| formula | space group | functional | result |
|---|---|---|---|
| Ca3SbP | Pnma | r2SCAN+rVV10 | r.m.s. amplitude of vibration of phosphorus parallel to the a axis at 298 K 0.094 angstrom; root-mean-square displacement of phosphorus atoms along b at 298 K 0.100 angstrom; root mean square atomic displacement (P, ∥ c, 298 K) 0.100 angstrom |
| SrAu4Al4 | I4/m | r²SCAN | real part of the dielectric constant at a wavelength of 633 nm 2.6; Im(ε) at 633 nm 31 |
| Ca2PbSnS4 | P2/m | r²SCAN | distance to the convex hull 59 meV per atom; E_coh per atom 4.22 eV atom⁻¹; density 4.50 g/cc; ΔEf with SOC -1.423 eV atom⁻¹ |
| CrO2F2 | P21/c | r2SCAN+rVV10 | max. phonon frequency 1113 cm^-1; highest long-wavelength LO phonon frequency ωLO 1113 cm^-1; average phonon frequency 399 cm^-1; Debye temperature from the mean phonon frequency 765 K; maximum phonon gap width Δω_max 335 cm^-1; vibrational zero-point energy 74.2 meV per atom |
| Hf2CoP | P21/m | r²SCAN | minimum cobalt–phosphorus bond distance d_min 2.29 angstrom; minimum hafnium–cobalt bond distance d_min 2.62 angstrom |
| Sr2NCl | Fd-3m | r2SCAN+D3(BJ) | conduction-band effective mass 0.50 m0 |
| Al2IrO5 | C2/c | r²SCAN | magnetic moment per atom 0.00 μ_B/atom |
| Mg2Ag6Zn3 | C2/m | r²SCAN | mean atomic volume 16.9 A^3/atom |
| CdSnAsSb | R3m | BLYP | elastic tensor component C33 54.60 GPa; elastic tensor component C44 11.23 GPa; isotropic Poisson ratio (VRH) 0.295; polycrystalline P-wave velocity 3.269 km/s; vt (polycrystal) 1.762 km/s; Debye characteristic temperature from elastic data 179.3 K |
| Sr4IrPd | C2/c | r²SCAN | density of states at the Fermi level 0.50 per eV per atom |
| CuZn2AlS4 | I-4 | PET-OMAD-S (machine-learned potential) | lowest zone-center optical phonon frequency (negative if imaginary) 87.98 cm^-1 |
| SnTe2Se | Cmcm | r2SCAN+rVV10 | Vzz(Sn) -2.10 ×10²¹ V/m²; EFG asymmetry parameter η at the Sn site 0.04; Vzz(Se) -10.8 ×10²¹ V/m²; EFG asymmetry parameter η at the Se site 0.28 |